Simulation summary

The Ba self-interstitial (Ba_i) in beta-BaF6Zr was studied in r2SCAN with HSE06 band edges (remark: further charges may be stable), where its unpaired electrons (charge +2) equals 0.00 and its unpaired electrons (charge +1) equals 1.
Within r2SCAN+rVV10, Cu3NaTe2 in R-3m is found to have a net magnetic moment of 0.00 μB per atom.
Within r2SCAN+rVV10, a RuAl(110) coating on KCl(001) (remark: this method failed a lab check: a work of adhesion's change between two substrates) is found to have a work of separation of 0.44 J/m², a work of adhesion (at most twice the metal's surface energy) of 0.44 J/m² and a contact angle of 147 degrees.
Al on Mg's site in MgZnTe2 in P-4m2 was studied in DD-RSH-CAM, where its transition level above valence band (+1/-1) equals 2.76 eV and its transition level below conduction band (+1/-1) equals 0.36 eV.
ScTe6Zn4 in P-3m1 was studied in DFT-r2SCAN, where its formation energy equals -0.67 eV per atom.
InS2Y in R-3m was studied in r2SCAN+rVV10, where its density equals 4.39 g/cm³, its energy above competing phases equals 65 meV/atom and its cohesive energy equals 4.91 eV/atom.
CNa4OSr in P-6m2 was studied in DFT-r2SCAN, where its density of states within about 0.2 eV of the Fermi level equals 0.261 states/eV per atom.
Within DFT-PBEsol, Co3PRh in Pm-3m is found to have a volume of 13.2 Å³ per atom.
Within DFT-r2SCAN, Au4PdZn in C2/m is found to have an elastic constant (C44) of 51.9 GPa, an elastic constant (C55) of 28.8 GPa, an elastic constant (C66) of 38.7 GPa, an elastic constant (C15) of 1.7 GPa, an elastic constant (C25) of 9.4 GPa and an elastic constant (C35) of -12.2 GPa.
Within DFT-r2SCAN, BeN2Ta in P6_3mc (remark: the magnetic order is undecided) is found to have a net magnetic moment of 0.19 μB per atom.
Within DFT-r2SCAN, BaRh2Si2 in Fddd is found to have a unscreened plasma energy of free electrons of 3.63 eV, a least unscreened plasma energy over polarisations of 2.37 eV, a lowest plasmon of 12.19 eV, a sunlight absorbed by an opaque piece of 48 %, a daylight through a 10 nm film of 43 % and a width of hyperbolic range of 0.00 eV.
tetrataenite (FeNi) was studied in DFT-r2SCAN, where its mean linear thermal expansion (100 K) equals 7.6 ppm/K, its mean linear thermal expansion (200 K) equals 11.9 ppm/K, its mean linear thermal expansion (300 K) equals 13.1 ppm/K, its mean linear thermal expansion (400 K) equals 13.7 ppm/K, its mean linear thermal expansion (500 K) equals 14.0 ppm/K and its mean linear thermal expansion (700 K) equals 14.3 ppm/K.
Within DFT-r2SCAN, Ca3Ni8Y in R3m is found to have a shear modulus of 42.8 GPa, a Young's modulus of 113 GPa, a Poisson ratio of 0.32, a density of 6.24 g/cm³, a hydrostatic bulk modulus of 107 GPa and a universal anisotropy index of 0.22.
Within DFT-r2SCAN, the (001) surface plane of Cr3Sc2Si4 in P4_12_12 (terminated by Cr over Sc) is found to have a work function of 3.71 eV.
Cs2S2SeSi in C2/m was studied in r2SCAN+rVV10, where its calculated least direct gap equals 3.25 eV.
Within DFT-r2SCAN, NbB2 on AlN(0001) is found to have an interface energy of 1.85 J/m².